DFT results

| formula | space group | case | theory | remark | result |
|---|---|---|---|---|---|
| HfZrV4 | F222 | - | DFT (r2SCAN) | - | states at the Fermi level per eV per atom of its element (Hf 5d) 1.06; states at the Fermi level per eV per atom of its element (Zr 4d) 0.97; states at the Fermi level per eV per atom of its element (V 3d) 0.91 |
| chalcopyrite BeGeAs2 | - | H interstitial, in the growth limit that most favours this defect | r²SCAN with HSE06 band edges | - | formation energy with Fermi level at valence band top (charge +1) 1.47 eV; formation energy with Fermi level at valence band top (charge -1) 3.20 eV |
| Fm-3m Ag(100)/Pmn21 Te2SO7(010) contact | - | - | r²SCAN+rVV10 with HSE06 band edges | this method failed a lab check: a barrier's change between two metals on one substrate | electron barrier 0.363 eV; hole barrier 4.46 eV |
| sodium arsenide Na3As | P63cm | - | r²SCAN shifted to the HSE06 gap | - | calculated onset above band gap 0.07 eV; onset of direct absorption at 10 per μm 2.25 eV; direct absorption at 589 nm 9.0 per μm; efficiency of an ideal solar cell 0.5 μm thick by direct absorption 22.4 % |
| scandium zirconium nitride ScZr2N3 | P-3m1 | - | SOGGA | - | energy of formation -2.03 eV per atom |
| Ca2GeI6 | P-31m | - | r²SCAN+rVV10 | - | distance to the next valence band 0.68 eV |
| K2MnGeSe4 | I-42m | - | r²SCAN+rVV10 | - | energy above hull 0.0 meV/atom; cohesive energy 3.53 eV/atom; density 4.14 g/cm³ |
| OsO2F3 | P21/c | - | r²SCAN+rVV10 | - | energy above hull 22 meV/atom; cohesive energy 4.37 eV/atom; density 5.98 g/cm³; formation energy with spin-orbit coupling -1.552 eV/atom |
| Sc3AsN | Cmcm | - | DFT (r2SCAN) | - | elastic constant (C44) 88.4 GPa; elastic constant (C55) 95.3 GPa; elastic constant (C66) 91.5 GPa |
| La2FeGa6 | Fm-3m | - | DFT (r2SCAN) | - | shear modulus 41.5 GPa; Young's modulus 105 GPa; Poisson ratio 0.27; density 6.92 g/cm³; hydrostatic bulk modulus 76.0 GPa; universal anisotropy index 0.40 |
| sodium silver zirconium fluoride NaAgZr2F11 | P-1 | - | DFT (r2SCAN) | - | highest phonon frequency 656 cm-1; highest longitudinal phonon frequency at gamma 656 cm-1; mean phonon frequency 257 cm-1; Debye temperature of the mean phonon frequency 494 K; widest phonon gap 36 cm-1; zero point energy 47.9 meV/atom |
| YTiZr6 intermetallic | P-6m2 | constrained to the ScTiZr6 lattice | DFT (PBEsol) | - | density of states within about 0.2 eV of the Fermi level 0.767 states/eV per atom |
| barium platinum gallium arsenide Ba2Pt6GaAs | R-3m | - | DFT (r2SCAN) | - | states at Fermi level with spin-orbit coupling 0.44 per eV per atom |
| scandium gallium nitride ScGa3N4 | Cm | - | GW (G0W0 from r²SCAN) | - | calculated band gap 3.50 eV |
| PdLaSbO6 | P312 | Sb-on-Pd antisite | hybrid DFT (HSE06) | further charges may be stable | transition level above valence band (+1/0) 2.68 eV; transition level below conduction band (+1/0) 0.87 eV |
| Pt2Cu3Ga intermetallic | Pmm2 | - | DFT (r2SCAN) | - | states at the Fermi level per eV per atom of its element (Pt 5d) 0.23; states at the Fermi level per eV per atom of its element (Cu 3d) 0.10; states at the Fermi level per eV per atom of its element (Ga 4s) 0.054; states at the Fermi level per eV per atom of its element (Ga 4p) 0.25 |
| potassium magnesium hydride K4MgH6 | P4/mnc | - | DFT (r2SCAN) | - | nearest neighbours (Mg–H) 1.94 Å; nearest neighbours (K–H) 2.74 Å |
| Sc5CO5 | C2/m | - | DFT (r2SCAN) | - | mean Bader charge (Sc) 1.88 e; mean Bader charge (C) -2.19 e; mean Bader charge (O) -1.44 e |
| SrCa5Mg4 | P4/mmm | - | DFT (r2SCAN) | - | shear modulus 13.6 GPa; Young's modulus 34.0 GPa; Poisson ratio 0.25; density 1.83 g/cm³; hydrostatic bulk modulus 22.5 GPa; universal anisotropy index 1.6 |
| SrMg6Ga2 | P4/mmm | - | DFT (r2SCAN) | - | colour CIELAB (L*) 89; colour CIELAB (a*) 0.00; colour CIELAB (b*) 1; colour CIELAB (C*) 1 |
| N2H8Ge7O15 | C2/c | - | DFT (r2SCAN) | - | nearest neighbours (N–H) 1.03 Å; nearest neighbours (Ge–O) 1.72 Å |
| titanium tin oxide Ti2SnO6 | P-31m | vacant Ti site | hybrid DFT (HSE06) | further charges may be stable | transition level above valence band (+1/0) 1.51 eV; transition level below conduction band (+1/0) 1.97 eV; transition level above valence band (0/-2) 1.52 eV; transition level below conduction band (0/-2) 1.95 eV; transition level above valence band (-2/-4) 1.75 eV; transition level below conduction band (-2/-4) 1.72 eV |
| C2H8Ag2ClN5O3S2 | P-1 | - | r²SCAN+rVV10 | - | elastic constant (C44) 11.5 GPa; elastic constant (C55) 9.9 GPa; elastic constant (C66) 6.1 GPa; elastic constant (C14) -4.6 GPa; elastic constant (C15) -1.9 GPa; elastic constant (C16) -1.0 GPa |
| vysotskite (PdS) | P42/m | Cu interstitial, in the growth limit that most favours this defect | r²SCAN with HSE06 band edges | - | formation energy with Fermi level at valence band top (charge +1) -0.16 eV; formation energy with Fermi level at valence band top (charge 0) 0.67 eV |